Crystal; System; Functional; Free-to-bound emission linewidth at 300 K (hole capture in charge state 0) [eV]
scheelite-type strontium tungsten oxide; point defect F_O; r²SCAN with HSE06 band edges; 0.70